Simulation summary

According to r2SCAN meta-GGA, Bi16O25 in I-42m, #121 has a unit-cell volume of 1365 Å³, a number of formula units Z of 2 and a volume per atom of 16.65 Å³. At the r2SCAN meta-GGA level, BBa2HN2 in R-3m, #166 shows a unit-cell volume (hexagonal axes) of 397.5 Å³ and a number of atoms in the cell of 18. At the DFT (PBE) level, Cs2I6SrV in P2_1/c, #14 shows a unit-cell volume of 897.0 Å³, a number of atoms in the cell of 20 and a volume per atom of 44.85 Å³. At the HSE06 hybrid DFT level, CdMgO3Zn in P-3m1, #164 shows a unit-cell volume of 127.9 Å³ and a number of formula units Z of 2. According to DFT (PBE), fluorite-type cobalt disilicide in Fm-3m, #225 has a unit-cell volume (12 atoms) of 155.0 Å³ and a volume per atom of 12.92 Å³. According to r2SCAN+rVV10, Li2CuSb in F-43m has a unit-cell volume (16 atoms) of 246.7 Å³ and a volume per atom of 15.42 Å³. At the HSE06 hybrid DFT level, AsPRh2Ti2 in P-4m2, #115 shows a unit-cell volume (6 atoms) of 95.74 Å³. According to r2SCAN+rVV10, CeHO6Se2 in Pca2_1, #29 has a unit-cell volume of 1110 Å³ and a number of atoms in the cell of 80. According to DFT-LDA, ordered Ge0.75Si0.25 in P-6m2, #187 has a unit-cell volume of 169.4 Å³ and a number of atoms in the cell of 8. According to DFT (PBE), AlGa3O6 in R3, #146 has a unit-cell volume (hexagonal axes) of 292.5 Å³ and a number of formula units Z of 3. According to PBEsol+U, N2OZr2 in I4/mmm, #139 has a unit-cell volume of 176.3 Å³, a number of atoms in the cell of 10 and a volume per atom of 17.63 Å³. At the r2SCAN+rVV10 level, Ag2Ba3Br2O4 in I4/mmm, #139 shows a unit-cell volume (22 atoms) of 445.5 Å³. At the DFT (PBE) level, AgNbSe2 in P63/mmc shows a unit-cell volume of 176.4 Å³ and a number of formula units Z of 2. According to r2SCANh, Li2PbHgTe4 in I-42m has a unit-cell volume (16 atoms) of 536.2 Å³. At the MACE-MPA-0 (machine-learned potential) level, SnGe in I-4m2 shows a unit-cell volume of 94.80 Å³ and a number of formula units Z of 2. According to r2SCAN+D4, BiMoO4Cl in P21/m has a unit-cell volume (Z = 2) of 225.0 Å³ and a volume per atom of 16.07 Å³. According to r2SCAN meta-GGA, AlW3 in Immm, #71 has a unit-cell volume (8 atoms) of 124.7 Å³. According to DFT (PBEsol), Nb5Al3 in I4/mcm has a unit-cell volume of 539.4 Å³ and a number of formula units Z of 4. According to r2SCAN+rVV10, tantalum dioxide fluoride (TaO2F) in P3_121, #152 has a unit-cell volume (Z = 3) of 177.8 Å³. According to HSE06 hybrid DFT, CaMg2Ni2 in I4/mmm, #139 has a unit-cell volume (10 atoms) of 190.3 Å³. According to PET-OMat-S (machine-learned potential), Al6CoCu3 in P3m1, #156 has a unit-cell volume (Z = 1) of 145.0 Å³. At the PBE+D3(BJ) level, ZrSe3 in P21/m shows a unit-cell volume (Z = 2) of 183.9 Å³ and a volume per atom of 22.99 Å³. At the r2SCAN+U level, NiO2Sr in Cmcm, #63 shows a unit-cell volume of 221.4 Å³ and a number of formula units Z of 4. At the r2SCAN meta-GGA level, KNb2O6Tl in R3m, #160 shows a unit-cell volume (hexagonal axes) of 403.2 Å³ and a number of formula units Z of 3. At the r2SCAN+rVV10 level, ClO3SbZn in R-3, #148 shows a unit-cell volume (hexagonal axes) of 738.0 Å³ and a number of atoms in the cell of 36. According to HSE06 hybrid DFT, CoW in Pmma, #51 has a unit-cell volume of 50.63 Å³ and a number of formula units Z of 2. At the r2SCAN meta-GGA level, BPt8Y2 in Amm2, #38 shows a unit-cell volume (Z = 2) of 377.1 Å³. At the r2SCAN meta-GGA level, CsNa3TiO4 in Cmcm shows a unit-cell volume of 584.3 Å³, a number of formula units Z of 4 and a volume per atom of 16.23 Å³. At the vdW-DF-cx level, PbSeSnTe in P4/mmm, #123 shows a unit-cell volume of 124.1 Å³, a number of atoms in the cell of 4 and a volume per atom of 31.02 Å³. According to MACE-MPA-0 (machine-learned potential), ScTiSnN in P63mc has a unit-cell volume of 125.3 Å³, a number of formula units Z of 2 and a volume per atom of 15.66 Å³. At the r2SCAN meta-GGA level, LaNi2Ga3 in P6/mmm shows a unit-cell volume (Z = 1) of 98.76 Å³. At the r2SCAN meta-GGA level, Rh2ZrO5 in C2/c shows a unit-cell volume (32 atoms) of 369.0 Å³.